Computed values

crystal & symmetry & functional & remark & result \\
\hline
RbKLi2O2 & C2/m & r2SCAN+rVV10 & - & net moment 0.00 μB/formula unit \\
niobium monoselenide & #187 & DFT-r2SCAN & - & total magnetic moment 0.00 μB per formula unit \\
Na$_{2}$NiO$_{2}$ & #166 & DFT-r2SCAN & another spin order may be lower & magnetic moment 1.54 μB per formula unit \\
V2Rh9Cu & P4/mmm & DFT-r2SCAN & - & magnetic moment per formula unit 0.00 μB \\
Co$_{8}$Mn$_{3}$AlGa$_{4}$ & #221 & DFT (LDA) & another spin order may be lower & net magnetic moment 12.28 μB/formula unit \\
Zr$_{19}$Te$_{36}$ & #164 & DFT-r2SCAN & - & net moment per formula unit 0.00 μB \\
Mn$_{3}$Nb$_{6}$O$_{11}$ & #164 & DFT-PBE & - & magnetic moment 5.0 μB per formula unit \\
LaPt$_{4}$Cu & #187 & DFT-r2SCAN & - & net magnetic moment 0.00 μB per formula unit \\
Sc$_{3}$FeO & #221 & DFT (LDA) & another spin order may be lower & magnetic moment 1.15 μB per formula unit \\
Fe$_{2}$CoPt$_{2}$Mn$_{3}$ & #12 & DFT-r2SCAN & another spin order may be lower & net magnetic moment 19.86 μB/formula unit \\
K3B6O10Br & R3m & DFT-PBE & - & magnetic moment per formula unit 0.00 μB \\
Ni$_{5}$Mn$_{2}$Sb & #139 & DFT (LDA) & - & total spin moment per formula unit 0.00 μB \\
YPdSb & #186 & DFT-PBE & - & net magnetic moment per formula unit 0.00 μB \\
Mn4OF6 & P42/nmc & r2SCAN+U & - & total magnetic moment 0.00 μB/formula unit \\
Fe$_{2}$Co$_{3}$ & #139 & DFT-r2SCAN & - & total spin moment 11.33 μB/formula unit \\
sodium cyanide & #44 & r2SCAN+rVV10 & - & magnetic moment 0.00 μB/formula unit \\
CoIr$_{5}$ & #123 & DFT-r2SCAN & another spin order may be lower & total spin moment 2.06 μB per formula unit \\
Ni2Te3O8 & P1 & r2SCAN+U & - & magnetic moment 0.00 μB/formula unit \\
EuNi$_{4}$Sb$_{2}$ & #166 & DFT-HSE06 & another spin order may be lower & net moment 8.56 μB/formula unit \\
olivine FePO4 & Pnma & r2SCAN+U & - & total magnetic moment 0.00 μB/formula unit \\
ScMnCo & #74 & DFT-r2SCAN & - & total spin moment per formula unit 3.65 μB \\
NbV$_{2}$O$_{7}$ & #205 & DFT-r2SCAN & the magnetic order is undecided & magnetic moment per formula unit 0.85 μB \\
Ru$_{2}$GaAlGe & #107 & r2SCAN-L & - & net magnetic moment 0.00 μB per formula unit \\
rubidium ruthenate & #62 & DFT-r2SCAN & - & net moment per formula unit 0.00 μB \\
SmCuS2 & P21/c & DFT-r2SCAN & 4f moments left out & net moment 0.00 μB per formula unit \\
CuFe(CO$_{3}$)$_{2}$ & #148 & DFT-r2SCAN & - & magnetic moment 5.0 μB/formula unit \\
β-bismuth monoiodide & #12 & rev-vdW-DF2 & - & total magnetic moment per formula unit 0.00 μB \\
NaAmW2O8 & I-4 & DFT-r2SCAN & - & total magnetic moment per formula unit 6.0 μB \\
Mg$_{3}$Si$_{8}$O$_{19}$ & #15 & DFT-r2SCAN & - & magnetic moment per formula unit 0.00 μB \\
Mn$_{5}$MoO$_{8}$ & #5 & PBE+U & another spin order may be lower & total magnetic moment 5.00 μB/formula unit \\
La$_{3}$YRu$_{6}$Os$_{2}$ & #166 & DFT-r2SCAN & - & magnetic moment 0.00 μB/formula unit \\
SrCa$_{2}$P$_{2}$ & #194 & HSEsol & - & magnetic moment per formula unit 0.00 μB \\